First-principles data

CuBO2 [I-42d], Be on B's site, in the growth that favours it most by r2SCAN with HSE06 band edges (remark: further charges may be stable; Its formation energy is below zero at every Fermi level, so either the crystal takes up this defect in bulk, or a competing phase that would limit it isn't listed) → formation energy in the 0 charge state with the Fermi level at the valence band maximum -0.72 eV, formation energy in the -1 charge state with the Fermi level at the valence band maximum 0.26 eV